Al$_2$PAs (space group R3m, #160); GFN1-xTB (tight binding); lowest q = 0 optical phonon frequency ν$_{opt}$ (minus sign if imaginary) 66.73 cm⁻¹
In$_4$GaAs$_4$Sb (space group R3m, #160); SevenNet-l3i5 (machine-learned potential); lowest q = 0 optical phonon frequency ν$_{opt}$ (minus sign if imaginary) 25.99 cm⁻¹
GeSi$_7$ (space group P-4m2, #115); SevenNet-0 (machine-learned potential); lowest q = 0 optical phonon frequency ν$_{opt}$ (minus sign if imaginary) 109.2 cm⁻¹
LuHfTaO6 (space group P42nm); DFT (PBEsol); lowest q = 0 optical phonon frequency ν$_{opt}$ (minus sign if imaginary) 63.51 cm⁻¹; average electronic part of the relative permittivity 4.937; zero-frequency electronic refractive index (directional average) 2.222; refractive index difference n$_e$ − n$_o$ 0.110
palladium diantimonide (PdSb$_2$) (space group Pnnm, #58); DFT-LDA; lowest q = 0 optical phonon frequency ν$_{opt}$ (minus sign if imaginary) 70.51 cm⁻¹
CsBaBr$_3$ (space group Pnma, #62), constrained to the CsPbBr$_3$ lattice; HSE06 hybrid DFT; lowest q = 0 optical phonon frequency ν$_{opt}$ (minus sign if imaginary) 14.97 cm⁻¹
BaAs$_2$ (space group P2$_1$/m, #11); PET-OMat-S (machine-learned potential); lowest q = 0 optical phonon frequency ν$_{opt}$ (minus sign if imaginary) 46.26 cm⁻¹
NbInSn (space group Cmcm); PET-OMAD-S (machine-learned potential); lowest q = 0 optical phonon frequency ν$_{opt}$ (minus sign if imaginary) 69.23 cm⁻¹
ZrRuFePb (space group F-43m, #216); SevenNet-0 (machine-learned potential); lowest q = 0 optical phonon frequency ν$_{opt}$ (minus sign if imaginary) 72.75 cm⁻¹
MgLiVO4 (space group Cmcm); r2SCAN meta-GGA; lowest q = 0 optical phonon frequency ν$_{opt}$ (minus sign if imaginary) 115.9 cm⁻¹
YRhC$_2$ (space group Amm2, #38), uniaxial [010] strain of +1%; r2SCAN meta-GGA; lowest q = 0 optical phonon frequency ν$_{opt}$ (minus sign if imaginary) 151.7 cm⁻¹
LaMn$_2$AlGaC (space group P4mm, #99); DFT (PBEsol); lowest q = 0 optical phonon frequency ν$_{opt}$ (minus sign if imaginary) 141.0 cm⁻¹
AgFeSb (space group P4/nmm, #129); DFT (PBEsol); lowest q = 0 optical phonon frequency ν$_{opt}$ (minus sign if imaginary) 69.54 cm⁻¹
BeZn$_2$S$_3$ (space group P3m1, #156), 1 GPa; HSE06 hybrid DFT; lowest q = 0 optical phonon frequency ν$_{opt}$ (minus sign if imaginary) 67.44 cm⁻¹
NbCuNi$_6$ (space group Cmmm, #65), 8 GPa; PET-OMat-S (machine-learned potential); lowest q = 0 optical phonon frequency ν$_{opt}$ (minus sign if imaginary) 101.6 cm⁻¹
GaAl$_5$P$_5$As (space group Cm, #8), 1 GPa; r2SCAN meta-GGA; lowest q = 0 optical phonon frequency ν$_{opt}$ (minus sign if imaginary) 87.93 cm⁻¹; average electronic part of the relative permittivity 7.793; zero-frequency electronic refractive index (directional average) 2.792
Mg2PbSiSb4 (space group I-4), -1.6% biaxial strain in the (001) plane; r2SCAN meta-GGA; lowest q = 0 optical phonon frequency ν$_{opt}$ (minus sign if imaginary) 40.54 cm⁻¹
MgZn2O3 (space group I-4m2), -1.5% biaxial strain in the (110) plane; DFT (PBEsol); lowest q = 0 optical phonon frequency ν$_{opt}$ (minus sign if imaginary) 116.8 cm⁻¹; lattice thermal conductivity at 300 K, averaged over x, y and z 31.04 W m-1 K-1; phonon thermal conductivity κ$_{ph}$ in the plane normal to c at 300 K 34.53 W m-1 K-1; average lattice thermal conductivity of the isotopically pure crystal at 300 K 33.51 W m-1 K-1
Cd$_4$HgS$_5$ (space group I-4m2, #119); r2SCAN meta-GGA; lowest q = 0 optical phonon frequency ν$_{opt}$ (minus sign if imaginary) 26.15 cm⁻¹; lattice thermal conductivity at 300 K, averaged over x, y and z 2.441 W m-1 K-1; phonon thermal conductivity κ$_{ph}$ in the plane normal to c at 300 K 2.935 W m-1 K-1; average lattice thermal conductivity of the isotopically pure crystal at 300 K 2.496 W m-1 K-1
TiMoN$_2$ (space group Amm2, #38); PET-OMat-S (machine-learned potential); lowest q = 0 optical phonon frequency ν$_{opt}$ (minus sign if imaginary) 231.7 cm⁻¹
InGa$_2$BSb$_3$P (space group Cm, #8), (010) biaxial strain, ε$_∥$ = +2%, ε$_⊥$ = 0; r2SCAN meta-GGA; lowest q = 0 optical phonon frequency ν$_{opt}$ (minus sign if imaginary) 41.09 cm⁻¹
LaYOs$_2$Ge$_2$Si$_4$ (space group Amm2, #38); SevenNet-l3i5 (machine-learned potential); lowest q = 0 optical phonon frequency ν$_{opt}$ (minus sign if imaginary) 48.24 cm⁻¹
ceria (cerium(IV) oxide) (space group Fm-3m, #225), (001)-plane biaxial strain: -1%; DFT (PBEsol); lowest q = 0 optical phonon frequency ν$_{opt}$ (minus sign if imaginary) 290.5 cm⁻¹
Bi$_2$Sb$_2$STe$_5$ (space group R3m, #160); rVV10; lowest q = 0 optical phonon frequency ν$_{opt}$ (minus sign if imaginary) 18.21 cm⁻¹
Co$_2$PbGe$_2$ (space group P-3m1, #164); HISS; lowest q = 0 optical phonon frequency ν$_{opt}$ (minus sign if imaginary) 40.79 cm⁻¹
Tl$_3$NbO$_4$ (space group Imm2, #44); r2SCAN meta-GGA; lowest q = 0 optical phonon frequency ν$_{opt}$ (minus sign if imaginary) 20.14 cm⁻¹; average electronic part of the relative permittivity 4.748; zero-frequency electronic refractive index (directional average) 2.179
HfS2 (space group Pbca); DFT (PBEsol); lowest q = 0 optical phonon frequency ν$_{opt}$ (minus sign if imaginary) 53.56 cm⁻¹
Mn$_4$Zn$_3$GaSi$_4$ (space group Amm2, #38), constrained to the Mn$_4$Zn$_3$GaGe$_4$ lattice; PET-OMat-S (machine-learned potential); lowest q = 0 optical phonon frequency ν$_{opt}$ (minus sign if imaginary) 93.17 cm⁻¹
BiCuO$_2$ (space group P6$_3$/mmc, #194); r2SCAN meta-GGA; lowest q = 0 optical phonon frequency ν$_{opt}$ (minus sign if imaginary) 16.05 cm⁻¹
Ca6SnSiO2 (space group P4/mmm); DFT (PBEsol); lowest q = 0 optical phonon frequency ν$_{opt}$ (minus sign if imaginary) 54.02 cm⁻¹
ZrGe$_2$O$_6$ (space group Cm, #8); MACE-MPA-0 (machine-learned potential) (remark: doubtful); lowest q = 0 optical phonon frequency ν$_{opt}$ (minus sign if imaginary) 69.77 cm⁻¹
tetragonal strontium titanium oxide, (001)-plane biaxial strain: -1%; DFT (PBEsol); lowest q = 0 optical phonon frequency ν$_{opt}$ (minus sign if imaginary) -98.97 cm⁻¹; average electronic part of the relative permittivity 6.362; zero-frequency electronic refractive index (directional average) 2.522; refractive index difference n$_e$ − n$_o$ -0.008; vs experiment: unstrained SrTiO3 (Pm-3m): electronic permittivity 6.1 (from refractive index squared); unstrained SrTiO3 (cubic, Pm-3m): refractive index 2.41 (298 K); unstrained SrTiO3 (phase not stated): size of the birefringence 0.0024 (single crystal, fully 18O-substituted, approximate low-temperature maximum, under 1.40 kV/cm along [110], rotating analyzer)